Calculated properties

Within r²SCAN, ScIrPdSn (F-43m) is found to have an unscreened plasma frequency of 5.29 eV, a Fermi velocity v<sub>F</sub> (rms) of 5.53 ×10⁵ m/s and a product of resistivity and mean free path of 10.5 ×10⁻¹⁶ Ω m².
Within r²SCAN, VMnB3 (Cmcm) is found to have an unscreened plasma frequency of 3.48 eV, a Fermi velocity v<sub>F</sub> (rms) of 3.31 ×10⁵ m/s, a product of resistivity and mean free path of 14.8 ×10⁻¹⁶ Ω m², a lowest plasma frequency ω<sub>p</sub> of 2.34 eV, a maximum plasma frequency of 4.28 eV and a ρλ product along the best axis of 9.79 ×10⁻¹⁶ Ω m².
Within r2SCAN+rVV10, CuBr<sub>3</sub> (P-1) is found to have an unscreened plasma frequency of 0.96 eV, a Fermi velocity v<sub>F</sub> (rms) of 2.24 ×10⁵ m/s, a product of resistivity and mean free path of 131 ×10⁻¹⁶ Ω m², a lowest plasma frequency ω<sub>p</sub> of 0.09 eV, a maximum plasma frequency of 1.31 eV and a ρλ product along the best axis of 72.7 ×10⁻¹⁶ Ω m².
Within r2SCAN+rVV10, SrY<sub>5</sub>Bi<sub>6</sub> (C2/m) is found to have an unscreened plasma frequency of 2.74 eV, a Fermi velocity v<sub>F</sub> (rms) of 6.67 ×10⁵ m/s, a product of resistivity and mean free path of 45.6 ×10⁻¹⁶ Ω m², a lowest plasma frequency ω<sub>p</sub> of 2.71 eV, a maximum plasma frequency of 2.76 eV and a ρλ product along the best axis of 45.2 ×10⁻¹⁶ Ω m².